Task: estimate the r²SCAN result for GaTaO$_4$ in C2/m.
Answer: unit cell volume (Z = 4) 298.3 Å³

Q: What does r2SCAN+rVV10 give for Lu$_2$(CN$_2$)$_3$ in R32?
A: The unit cell volume (hexagonal axes, Z = 3) is 494.3 Å³ and the volume per atom is 14.98 Å³.

Q: What does GGA-PBEsol give for Hf$_2$W$_2$N$_5$ in C2/m?
A: The unit cell volume (18 atoms) is 201.5 Å³.

Task: estimate the r²SCAN result for Hf$_3$PtAu$_2$Zn$_3$ in P$\bar{6}$2m.
Answer: unit cell volume 158.4 Å³ and number of atoms in the cell 9

Q: What does r²SCAN give for cubic inverse perovskite Sr$_3$SiO?
A: The unit cell volume is 127.7 Å³ and the number of formula units Z is 1.

Q: What does GGA-PBE give for cuprite-type Ag$_2$O?
A: The unit cell volume is 113.2 Å³, the number of atoms in the cell is 6 and the volume per atom is 18.87 Å³.

Q: What does MACE-MPA-0+D3(BJ) (machine-learned potential) give for HfZr3S8 in C2/c?
A: The unit cell volume (48 atoms) is 965.5 Å³.

Q: What does r2SCAN+U give for Au2RuMoO6 in P21/m, no. 11?
A: The unit cell volume is 330.0 Å³ and the number of atoms in the cell is 20.

Task: estimate the GGA-PBEsol result for A15 Nb3Sn in Pm-3n.
Answer: unit cell volume (Z = 2) 145.2 Å³ and volume per atom 18.15 Å³

Q: What does r²SCAN give for wolframite-type InVO4 in P2/c?
A: The unit cell volume is 131.8 Å³ and the number of formula units Z is 2.

Q: What does GGA-PBE give for MgCdTe$_2$ in R3m?
A: The unit cell volume (hexagonal axes, 12 atoms) is 424.0 Å³ and the volume per atom is 35.34 Å³.

Task: estimate the PET-OMat-S (machine-learned potential) result for WNi$_2$Al$_3$ in P4/mmm.
Answer: unit cell volume 78.80 Å³ and number of formula units Z 1

Q: What does rVV10 give for C$_6$H$_5$BrN$_2$ in P$\bar{1}$?
A: The unit cell volume (28 atoms) is 339.6 Å³ and the volume per atom is 12.13 Å³.

Task: estimate the SG4 result for SrAg$_2$Ge$_2$ in I4/mmm.
Answer: unit cell volume (Z = 2) 208.1 Å³

Q: What does DFT-LDA give for Cu2ZnGeS2Se2 in No. 42?
A: The unit cell volume (Z = 4) is 629.1 Å³.

Task: estimate the r²SCAN result for TaV$_2$B$_4$S in P$\bar{6}$m2.
Answer: unit cell volume (8 atoms) 76.64 Å³ and volume per atom 9.580 Å³

Task: estimate the r2SCAN+rVV10+SOC result for Cd$_2$SeTe in P3m1.
Answer: unit cell volume 125.7 Å³, number of formula units Z 1 and volume per atom 31.42 Å³

Q: What does r²SCAN give for TlScMo$_2$O$_8$ in P$\bar{3}$m1?
A: The unit cell volume (Z = 1) is 217.3 Å³.

Q: What does r²SCAN give for Rb$_2$GeSeTe in P2$_1$/m?
A: The unit cell volume (10 atoms) is 406.0 Å³.

Task: estimate the HSE result for Cs2SnBr6 in Fm-3m.
Answer: unit cell volume (Z = 4) 1387 Å³ and volume per atom 38.52 Å³

Task: estimate the r2SCANh result for CuAsS2 in I-42d.
Answer: unit cell volume 336.8 Å³ and number of formula units Z 4

Q: What does GGA-PBEsol give for Au$_3$Cd$_3$AlAs in Pmm2?
A: The unit cell volume is 147.4 Å³ and the number of atoms in the cell is 8.

Q: What does r²SCAN give for Tl2In2Ga2Te9 in P-4?
A: The unit cell volume (Z = 1) is 509.9 Å³.

Q: What does r²SCAN give for BaSrMgS2I2 in Cmcm?
A: The unit cell volume is 867.4 Å³ and the number of formula units Z is 4.

Q: What does r2SCAN+rVV10 give for cubic Ca$_3$AsN?
A: The unit cell volume (Z = 1) is 105.3 Å³.

Q: What does PBE+D3(BJ) give for BiSbTe$_3$ in R3m?
A: The unit cell volume (hexagonal axes, Z = 3) is 488.2 Å³ and the volume per atom is 32.55 Å³.

Task: estimate the MACE-MPA-0 (machine-learned potential) result for NbVC2 in P4/mmm.
Answer: unit cell volume 41.13 Å³ and number of formula units Z 1

Q: What does r2SCAN+rVV10 give for rhombohedral LaOF in R$\bar{3}$m?
A: The unit cell volume (hexagonal axes, 18 atoms) is 284.0 Å³ and the volume per atom is 15.78 Å³.

Q: What does r²SCAN give for CaPtO$_3$ in Pnma?
A: The unit cell volume (20 atoms) is 231.4 Å³.

Task: estimate the PBE+D3 result for Li$_2$ZnSiGeO$_6$ in P2.
Answer: unit cell volume (11 atoms) 150.4 Å³

Q: What does optB86b-vdW give for BeAg2SnTe4 in I-4?
A: The unit cell volume (16 atoms) is 482.5 Å³.

Q: What does PBE+D3(BJ) give for TaMo$_3$Se$_8$ in P$\bar{6}$m2?
A: The unit cell volume (12 atoms) is 241.6 Å³.